formula; symmetry; case; method; result
FePd1−xNix (x = 0.5); #123; randomly mixed alloy; r²SCAN; "E_mix 25.9 meV atom⁻¹; alloy interaction parameter 0.207 eV per shared site; total spin moment per atom 1.76 Bohr magnetons per atom; ρ_calc 9.20 g/cm3; V/V_Vegard − 1 0.9 %"
tetragonal Ag3AlTe4; #121; -; r2SCAN+rVV10; average interband ε₂ between 800 and 2500 nm 14